Ba2InGe3 (space group Cm); r²SCAN; imaginary part of the interband dielectric function at 0.5 eV 18; imaginary part of the interband dielectric function at 0.75 eV 13; imaginary part of the interband dielectric function at 1 eV 9.7; imaginary part of the interband dielectric function at 1.25 eV 10; imaginary part of the interband dielectric function at 1.5 eV 10; imaginary part of the interband dielectric function at 2 eV 13
SrMg3Cu (space group Pm-3m); r²SCAN; imaginary part of the interband dielectric function at 3 eV 8.1; imaginary part of the interband dielectric function at 5 eV 2.4
V2Rh5Ir (space group Amm2); r²SCAN; imaginary part of the interband dielectric function at 3 eV 29; imaginary part of the interband dielectric function at 5 eV 8.0
Ca2Au3Zn4In (space group P-4m2); r²SCAN; imaginary part of the interband dielectric function at 0.5 eV 71; imaginary part of the interband dielectric function at 0.75 eV 48; imaginary part of the interband dielectric function at 1 eV 35; imaginary part of the interband dielectric function at 1.25 eV 22; imaginary part of the interband dielectric function at 1.5 eV 26; imaginary part of the interband dielectric function at 2 eV 13
La2Cu4ZnAl3 (space group P-4m2); r²SCAN; imaginary part of the interband dielectric function at 0.5 eV 84; imaginary part of the interband dielectric function at 0.75 eV 51; imaginary part of the interband dielectric function at 1 eV 34; imaginary part of the interband dielectric function at 1.25 eV 26; imaginary part of the interband dielectric function at 1.5 eV 18; imaginary part of the interband dielectric function at 2 eV 10
skutterudite-type NiP3; r²SCAN; imaginary part of the interband dielectric function at 0.5 eV 54; imaginary part of the interband dielectric function at 0.75 eV 30; imaginary part of the interband dielectric function at 1 eV 21; imaginary part of the interband dielectric function at 1.25 eV 16; imaginary part of the interband dielectric function at 1.5 eV 14; imaginary part of the interband dielectric function at 2 eV 15
Sc2Rh3Si (space group P6_3/mmc); r²SCAN; imaginary part of the interband dielectric function at 3 eV 15; imaginary part of the interband dielectric function at 5 eV 7.0
MgIr5 (space group R32); r²SCAN; imaginary part of the interband dielectric function at 0.5 eV 153; imaginary part of the interband dielectric function at 0.75 eV 100; imaginary part of the interband dielectric function at 1 eV 65; imaginary part of the interband dielectric function at 1.25 eV 50; imaginary part of the interband dielectric function at 1.5 eV 48; imaginary part of the interband dielectric function at 2 eV 34
Li2AuGa (space group F-43m); r²SCAN; imaginary part of the interband dielectric function at 0.5 eV 13; imaginary part of the interband dielectric function at 0.75 eV 26; imaginary part of the interband dielectric function at 1 eV 34; imaginary part of the interband dielectric function at 1.25 eV 14; imaginary part of the interband dielectric function at 1.5 eV 7.0; imaginary part of the interband dielectric function at 2 eV 2.8
Ni2Al (space group C2/m); r²SCAN; imaginary part of the interband dielectric function at 3 eV 8.4; imaginary part of the interband dielectric function at 5 eV 12
TiPtZn (space group P6_3/mmc); r²SCAN; imaginary part of the interband dielectric function at 0.5 eV 44; imaginary part of the interband dielectric function at 0.75 eV 69; imaginary part of the interband dielectric function at 1 eV 60; imaginary part of the interband dielectric function at 1.25 eV 46; imaginary part of the interband dielectric function at 1.5 eV 33; imaginary part of the interband dielectric function at 2 eV 28
Ti2Ni2Cu3 (space group C2/m); r²SCAN; imaginary part of the interband dielectric function at 3 eV 26; imaginary part of the interband dielectric function at 5 eV 8.2